formula; symmetry; method; remark; result
hcp Ag; P63/mmc; GGA-PBE; -; cell volume (2 atoms) 35.83 Å³
Ga₂O₃; P6₃/mmc, No. 194; r²SCAN; -; "cell volume 101.9 Å³; number of formula units Z 2; volume per atom 10.19 Å³"
InBiSb₂Se₂Te₄; Pm, No. 6; r²SCAN+D3(BJ); -; cell volume (Z = 1) 307.8 Å³
HfAlC; P3, No. 143; r²SCAN; -; "cell volume 1004 Å³; number of atoms in the cell 72; volume per atom 13.95 Å³"
Fe₇MoO₁₂; P1, No. 1; r²SCAN+U; -; cell volume (Z = 2) 442.8 Å³
ordered Ba₂CuAs₀.₅P₀.₅; P2/m, No. 10; PET-MAD-S 1.6 (machine-learned potential); -; "cell volume 290.4 Å³; number of atoms in the cell 8"
KAlZr2O6; Amm2; r²SCAN; -; "cell volume 359.1 Å³; number of atoms in the cell 20"
KAgMgBr4; P21/m; r²SCAN+rVV10; -; "cell volume 416.1 Å³; number of atoms in the cell 14"
Hf₄ZnInN₂; P-6m2, No. 187; GGA-PBEsol; -; "cell volume 126.6 Å³; number of atoms in the cell 8"
Li2GaAlO4; P-3m1; MACE-MPA-0 (machine-learned potential); -; "cell volume 85.42 Å³; number of formula units Z 1"
MgBi₂; C2/m, No. 12; MACE-MPA-0 (machine-learned potential); doubtful: it relaxed to a cell whose proportions differ from the given one's by over 8%; "cell volume 358.2 Å³; number of formula units Z 4"
La2PdCu; Amm2; r²SCAN+rVV10; -; "cell volume 200.3 Å³; number of formula units Z 2"
K₃TaPo₂Se₂; Fmm2, No. 42; r²SCAN+rVV10; -; "cell volume 1166 Å³; number of formula units Z 4; volume per atom 36.44 Å³"
HgZnTe2; R3m; PET-OMat-S (machine-learned potential); -; "cell volume (hexagonal axes) 397.7 Å³; number of formula units Z 3"
NaY11Zr3TcO24; P1; r²SCAN; -; "cell volume 574.4 Å³; number of atoms in the cell 40"
NbW4Mo; P-1; BEEF-vdW; -; cell volume (Z = 1) 98.45 Å³